Q: What does r²SCAN give for Ba2Mg9In3 (space group C2/c)?
A: The intraband plasma frequency is 2.33 eV, the rms electron group velocity at E$_{F}$ is 4.05 ×10⁵ m/s, the ρλ is 39.8 ×10⁻¹⁶ Ω m², the minimum unscreened plasma frequency is 2.21 eV, the max. plasma freq. is 2.49 eV and the best-axis ρλ is 35.7 ×10⁻¹⁶ Ω m².

Q: What does r²SCAN give for MgRh$_{2}$Ga$_{2}$ intermetallic (space group P4/mbm)?
A: The intraband plasma frequency is 5.12 eV, the rms electron group velocity at E$_{F}$ is 7.28 ×10⁵ m/s, the ρλ is 14.2 ×10⁻¹⁶ Ω m², the minimum unscreened plasma frequency is 4.60 eV, the max. plasma freq. is 5.36 eV and the best-axis ρλ is 13.6 ×10⁻¹⁶ Ω m².